Crystal  Space group  Theory  Result
Pd₂CaPGe  I4mm  r2SCAN-L  cell volume 179.1 Å³; number of atoms in the cell 10
Cd8Se3Te5  P3m1  Stillinger-Weber (force field)  cell volume 504.4 Å³; number of atoms in the cell 16
fcc nickel  -  PBE  cell volume (4 atoms) 43.55 Å³; volume per atom 10.89 Å³
Al₂NiCo  P4/mmm  EAM (force field)  cell volume 46.32 Å³; number of atoms in the cell 4
AuPd  Pmmn  PBEsol  cell volume 62.98 Å³; number of atoms in the cell 4; volume per atom 15.75 Å³
BaSrS2  R-3m  HSEsol  cell volume (hexagonal axes) 350.6 Å³; number of formula units Z 3; volume per atom 29.22 Å³
Hg₂Pb₄Se₅Te  P3̄m1  MACE-MPA-0 (machine-learned potential)  cell volume 348.2 Å³; number of atoms in the cell 12
GaInSb₂  R3̄m  LAK  cell volume (hexagonal axes) 334.4 Å³; number of formula units Z 3; volume per atom 27.87 Å³
Cu₃Th  Pmmn  r²SCAN  cell volume 139.4 Å³; number of atoms in the cell 8
W₆NbTa  Imm2  SevenNet-l3i5 (machine-learned potential)  cell volume 263.8 Å³; number of formula units Z 2
ZrWSe4  Pc  PET-MAD-S 1.6 (machine-learned potential)  cell volume 267.0 Å³; number of formula units Z 2
PdPtTe₄  P2₁/c  PET-MAD-S 1.6+D3(BJ) (machine-learned potential)  cell volume 293.5 Å³; number of formula units Z 2
rock-salt ScAs  Fm-3m  PBEsol  cell volume (8 atoms) 159.0 Å³; volume per atom 19.88 Å³
barium orthogermanate  I4/mmm  HSE06  cell volume 206.7 Å³; number of atoms in the cell 14; volume per atom 14.76 Å³
δ-yttrium dihydride  Fm3̄m  vdW-DF-C09  cell volume (12 atoms) 137.4 Å³
Cs₂CmF₆  P3̄m1  r²SCAN  cell volume 185.3 Å³; number of atoms in the cell 9; volume per atom 20.59 Å³